[DFT-r2SCAN] tetragonal CdAlRhS4 (P4_122): electron effective mass in the ab plane = 0.66 mₑ, electron effective mass along c = 6.5 mₑ
[DFT-r2SCAN] monoclinic RbNaSO4 (P2_1/m): effective electron mass at 7° to the [101] direction = 0.50 mₑ, m_e* perpendicular to that axis = 0.51 mₑ
[r2SCAN+U] monoclinic Li2CrV3O8 (C2/c): effective electron mass at 4° to the c direction = 1.6 mₑ, b-axis electron effective mass = 2.7 mₑ, effective mass of electrons at an angle of 4° to the normal of the (100) plane = 10 mₑ
[r2SCAN+rVV10] triclinic C9H20Cl2N2O5Pt (P-1): effective electron mass along a direction 2° from [010] = 0.99 mₑ, effective electron mass at 8° to the a direction = 2.6 mₑ